DFT results

With rigid-ion Morse (force field), we obtain for BaCaZr2O6 (I-42m) a unit-cell volume of 280.5 Å³ and a number of formula units Z of 2.
With r2SCAN, we obtain for bismuth niobium nickel selenide (BiNbNiSe₃) (P2₁/m) a unit cell volume of 292.1 Å³ and a number of atoms in the cell of 12.
Calculations on gallium zirconium nitride (Ga₂Zr₇N₇) (P4/nmm) with r2SCAN yield a unit-cell volume of 418.9 Å³ and a number of atoms in the cell of 32.
Calculations on barium mercury selenide (Ba₂HgSe₃) (Pnma) with r2SCAN+rVV10 yield a volume of the conventional unit cell of 747.4 Å³ and a number of atoms in the cell of 24.
Calculations on SnSi₅Ge₆ (Cm) with PBE yield a cell volume V (24 atoms) of 559.3 Å³.
With r2SCAN+SOC, we obtain for Pb₄Sb₂S (I4/mmm) a cell volume V of 477.1 Å³ and a number of atoms in the cell of 14.
With PBEsol, we obtain for lead cadmium tin telluride (Pb₂CdSnTe₄) (Cccm) (remark: doubtful: it relaxed to a cell whose proportions differ from the given one's by over 8%) a unit-cell volume (32 atoms) of 997.0 Å³.
Calculations on KHSe (Ama2) with PET-MAD-S 1.6 (machine-learned potential) (remark: doubtful: it relaxed to a cell whose proportions differ from the given one's by over 8%) yield a cell volume (12 atoms) of 416.7 Å³.
With PET-MAD-S 1.6 (machine-learned potential), we obtain for HgSnNP (P3m1) a cell volume of 84.26 Å³ and a number of atoms in the cell of 4.
Calculations on indium aluminum antimonide (In₃AlSb₄) (Pm) with PET-OMat-S+D3(BJ) (machine-learned potential) yield a volume of the unit cell (8 atoms) of 267.7 Å³.
Calculations on cesium iodide (CsI₂) (C2/m) with PET-OMat-S (machine-learned potential) yield a unit cell volume (Z = 4) of 706.5 Å³ and a volume per atom of 58.87 Å³.
Calculations on ScPd2Au7 (Cmmm) with r2SCAN yield a cell volume V of 341.2 Å³ and a number of atoms in the cell of 20.
Calculations on ditungsten nitride (Pmmn) with PET-OMat-S (machine-learned potential) yield a conventional cell volume of 73.49 Å³, a number of atoms in the cell of 6 and a volume per atom of 12.25 Å³.
Calculations on K₂Ca₂PAs (P4mm) with PBEsol yield a conventional cell volume of 189.3 Å³ and a number of formula units Z of 1.
With PBEsol, we obtain for indium gallium nitride (InGa₃N₄) (P1) (remark: doubtful: it relaxed to a cell whose proportions differ from the given one's by over 8%) a unit cell volume (8 atoms) of 98.74 Å³.
With r2SCAN50, we obtain for magnesium mercury tin arsenide (MgHgSn₂As₄) (I4̄) a cell volume V (16 atoms) of 428.7 Å³.
Calculations on the Cd-Ir compound CdIr₃ (Imm2) with PBEsol yield a conventional cell volume (Z = 2) of 119.7 Å³ and a volume per atom of 14.96 Å³.
With AM05, we obtain for Cd₆S₂SeTe₃ (Cm) a volume of the conventional unit cell (24 atoms) of 734.1 Å³ and a volume per atom of 30.59 Å³.
With PET-OMat-S (machine-learned potential), we obtain for lithium chromium sulfide (Li₃CrS₄) (P4̄3m) a unit cell volume (Z = 1) of 207.8 Å³.
Calculations on lithium tin phosphide (LiSnP) (R3̄m) with r2SCAN yield a unit cell volume (hexagonal axes) of 371.4 Å³ and a number of formula units Z of 6.
Calculations on lanthanum copper germanide (LaCuGe₂) (R3̄m) with r2SCAN yield a cell volume V (hexagonal axes, Z = 3) of 243.4 Å³.
Calculations on Zr₃NiLiCuAl₃ (P6̄2c) with MACE-MPA-0 (machine-learned potential) yield a unit cell volume (18 atoms) of 297.7 Å³.
With optB88-vdW, we obtain for lead cadmium sulfide (Pb₂CdS₃) (Immm) a cell volume of 297.8 Å³ and a number of formula units Z of 2.
Calculations on indium gallium telluride (InGaTe₂) (P6̄m2) with PBE+D3(BJ) yield a unit cell volume (8 atoms) of 260.7 Å³.